Formula	Symmetry	System	Method	Remark	Result
a-HfO2–crystalline TaTl interface, with 2 interfacial O atoms per nm²	-	-	r2SCAN with HSE06 band edges	a learned potential made the glass; doubtful	hole Schottky barrier 3.979 eV
Ba2ZrTiO6	Fm-3m	Mn on Zr's site, in the growth that favours it most	r2SCAN with HSE06 band edges	further charges may be stable	energy of formation for net charge +1 with the electron chemical potential at the VBM -0.14 eV; energy of formation for net charge -1 with the electron chemical potential at the VBM 3.17 eV; energy of formation for net charge -2 with the electron chemical potential at the VBM 5.51 eV
Ge8Pb3Sn	Pmm2, orthorhombic	at 1.5 gigapascals	DFT (LDA)	-	mean atomic volume 27 Å3/atom
monolayer SnSe on NiSi2(111)	-	-	r2SCAN+rVV10	the sheet didn't stay whole	unrelaxed work of adhesion 0.856 J/m^2; interlayer spacing at the contact 2.603 Å; WF of the contact 4.669 eV; vacuum level shift on adding the 2D layer -0.419 eV
Na2CaP4O12	P4/nbm	holes	HSE06 with spin–orbit coupling	-	Seebeck coefficient S at T = 900 K and doping concentration 1e+18 cm⁻³ 736 μV K⁻¹; Seebeck coefficient S at T = 900 K and doping concentration 1e+19 cm⁻³ 538 μV K⁻¹; Seebeck coefficient S at T = 900 K and doping concentration 1e+20 cm⁻³ 341 μV K⁻¹; Seebeck coefficient S at T = 900 K and doping concentration 1e+21 cm⁻³ 161 μV K⁻¹
Sc2AuCu	Fm-3m	-	AM05	-	frequency of the lowest Γ-point optical mode (negative values denote imaginary frequencies) 60.51 1/cm
S6Se2V5	C2/m, monoclinic	-	DFT (r2SCAN)	-	shear modulus of elasticity 48 GPa; E 118 GPa
Rh3V13	Amm2, orthorhombic	-	DFT (r2SCAN)	-	shear modulus of elasticity 81.8 GPa; E 218 GPa; Poisson's ratio 0.33; crystal density 7.63 g/cm³; bulk modulus 220 GPa; universal elastic anisotropy (AU) 0.15
monoclinic indium tantalate (110) on cubic indium phosphide (110)	-	-	r2SCAN+rVV10	-	ideal work of separation (W_sep) 0.668 J/m^2; shortest film–substrate distance 2.16 Å; interfacial dipole 0.199 eV
Cs2MoO2S2	P21/c, monoclinic	-	r2SCAN+rVV10	-	electron effective mass at 29° from [101] 2.5 m₀; electron effective mass along b 3.1 m₀; electron effective mass at 11° from [10−1] 38 m₀
AsCoRh	Pnma, orthorhombic	-	r2SCAN with spin–orbit coupling	-	spin magnetization 0.25 T
GeRh2SiSr	Cm, monoclinic	-	MS1	-	near-Fermi-level density of states (DOS, window half-width ≈ 0.4 eV) 0.298 states/eV per atom
InGa4N2As3	R3m	at 1.5 GPa	DFT (r2SCAN)	-	frequency of the lowest Γ-point optical mode (negative values denote imaginary frequencies) 35.24 1/cm
GaCr(BO3)2	R-3	-	r2SCAN+U	-	me* (DOS) 15 m₀; effective density of states for electrons at T = 300 K 1.5e+21 cm⁻³; energy difference from the first conduction band to the next with the same spin 0.01 eV; energy separation to the opposite-spin conduction band minimum 0.58 eV; hole effective mass 3.3 m₀; hole density-of-states effective mass 7.9 m₀
PtRh9V2	P4/mmm, tetragonal	-	DFT (r2SCAN)	-	absorption cross section per particle volume (C_abs/V) for a small sphere immersed in water, 400 to 700 nm 6.2 μm²/μm³; absorption cross section per particle volume (C_abs/V) for a small sphere immersed in water, 700 to 1350 nm 1.8 μm²/μm³
F3HgNa	P213, cubic	-	DFT (r2SCAN)	-	electron effective mass 0.49 m₀